Simulation summary

Formula	Space group	Case	Theory	Result
Sc2GeSe4	Fd-3m	-	DFT-r2SCAN	hole mass (harmonic mean over directions) 0.394 m_e; shear modulus (Hill average) 9.24 GPa; Young's modulus (Hill average) 26.25 GPa; elastic constant C11 69.49 GPa; elastic constant C12 48.52 GPa
Pb$_2$GaO$_3$Br	P4/nmm, #129	at p = 9 GPa	DFT-r2SCAN	hole mass (harmonic mean over directions) 0.687 m_e